At the PBEsol level, thortveitite (O7Sc2Si2) (C2/m, no. 12) shows a mean Sc–neighbor distance (6 nearest neighbors) of 2.117 Å.